First-principles data

We ran PET-OMat-S (machine-learned potential) on Ge₆Mo₂Ti in C222 and found that its cell volume V is 280.8 Å³, its number of atoms in the cell is 18 and its volume per atom is 15.60 Å³.

We ran HSE06 on B₃C₄CaN in Pmm2 and found that its cell volume V (9 atoms) is 104.1 Å³.

When PbSeSnTe in R3m is calculated with vdW-DF, the cell volume V (hexagonal axes, Z = 3) is 423.2 Å³ and the volume per atom is 35.26 Å³.

When TiW₃ in Ama2 is calculated with SevenNet-l3i5 (machine-learned potential), the cell volume V (16 atoms) is 258.0 Å³.

When AsAuSn in R3m is calculated with PBEsol+D3, the cell volume V (hexagonal axes, Z = 3) is 247.7 Å³ and the volume per atom is 27.53 Å³.

When Sc4TiVPd6 in C2/m is calculated with PET-OMat-S (machine-learned potential), the cell volume V (24 atoms) is 417.6 Å³.

When thortveitite-type scandium pyrogermanate in C2/m is calculated with rigid-ion Morse (force field), the cell volume V is 276.9 Å³ and the number of atoms in the cell is 22.

We ran CHGNet 0.3.0 (machine-learned potential) on Ta in Im-3m and found that its cell volume V (2 atoms) is 36.73 Å³.

We ran PBEsol on GaNiPt in C2/m and found that its cell volume V (Z = 4) is 157.2 Å³ and its volume per atom is 13.10 Å³.

We ran PBEsol on O₂SrV in R3̄m (remark: not the ground state) and found that its cell volume V (hexagonal axes, Z = 3) is 147.8 Å³ and its volume per atom is 12.32 Å³.

When CuIn₅Te₈ in C2 is calculated with r²SCAN+rVV10, the cell volume V is 950.6 Å³ and the number of atoms in the cell is 28.

When CIn₂Ti₄ in I4₁/amd is calculated with PET-OMat-S (machine-learned potential), the cell volume V (28 atoms) is 463.0 Å³.